First-principles data

| crystal | space group | case | theory | remark | result |
|---|---|---|---|---|---|
| α-aluminum oxide | R-3c | O-site As (As(O)), under the most favorable growth conditions for the defect | r2SCAN with HSE06 band edges | further charges may be stable | formation energy with the Fermi level at midgap 8.00 eV |
| NbRhGe | F-43m | positive charge carriers (holes) | r2SCAN+SOC | The undoped crystal's own electrons and holes change the coefficient by 10 μV/K or more up to 10¹⁹ per cm³ at 900 K, and the second set's often at heavier doping and lower temperature too. Those values hang on the gap, and on giving electrons and holes the same relaxation time. HSE06 gives these bands a gap of 1.33 eV | (S²σ/τ)_max at T = 300 K subject to abs(S) ≥ 100 μV/K 42 ×10¹⁰ W/(m K² s) |
| Ce3Ni2Si4 | C2/m | - | r2SCAN | - | closest Ni–Si contact distance 2.26 Å; closest Ce–Si contact distance 3.06 Å; closest Ce–Ni contact distance 3.07 Å |
| NiMnS4 | C2/m | - | r2SCAN+rVV10 | - | vibrational contribution to the free energy at 50 K 46 meV atom⁻¹; vibrational contribution to the free energy at 100 K 44 meV atom⁻¹; vibrational contribution to the free energy at 200 K 33 meV atom⁻¹; vibrational contribution to the free energy at 298 K 12 meV atom⁻¹; vibrational contribution to the free energy at 600 K -91 meV atom⁻¹; vibrational contribution to the free energy at 1000 K -287 meV atom⁻¹ |
| double perovskite Ba2YOsO6 | - | - | r2SCAN | - | mean Os spin moment together with the spin it induces in its surroundings 2.85 Bohr magnetons |
| MnAs4S7 | C2/m | - | r2SCAN+rVV10 | - | band-gap shift per unit pressure -52.4 meV/GPa; calculated band gap volume deformation potential 1.57 eV; calculated volume deformation potential of the minimum direct band gap 1.48 eV; logarithmic derivative of the magnetic moment with respect to volume 0.06; bulk modulus (K) 30.0 GPa |
| TbNiGa | Pnma | (100) surface, ending in Tb over Ga | r2SCAN | - | isotropic surface stress f (tensile positive) 1.2 N/m |
| K2Au2Zn | I4/mmm | - | r2SCAN | - | formation energy per atom -0.17 eV atom⁻¹ |
| Ba2Ga3Sn5 | P-4m2 | - | GAM | - | density of states N(E) averaged over approximately E_F ± 0.4 eV 0.492 states/eV per atom |
| CoAl5 | I4/mcm | - | r2SCAN | - | ε at σ_max in tension 12 %; theoretical tensile strength along c 11.91 GPa |
| Ca3N2 | P-3m1 | +2.4% biaxial strain in the (10-10) plane, other dimensions held | HSE06 | - | min. optical phonon freq. at Γ (imag. as negative) 109.4 cm-1 |
| Ti4S6TeSe | P1 | lattice parameters set to Mo4S6TeSe values | rev-vdW-DF2 | - | density of states N(E) averaged over approximately E_F ± 0.4 eV 0.569 states/eV per atom |